Simulation summary

r2SCAN+U predicts that CdNi4O8 (R-3m) has a total magnetic moment per atom of 0.00 μ_B/atom.

r2SCAN+U predicts that CuMgV2O6 (P2/c) (remark: the magnetic order is undecided) has a total magnetic moment per atom of 0.10 μ_B/atom.

DFT (r2SCAN) predicts that TlSbTeO6 (P-31c) has a total magnetic moment per atom of 0.00 μ_B/atom.

r2SCAN+U predicts that MnO(PO4) (C2/c) has a total magnetic moment per atom of 0.00 μ_B/atom.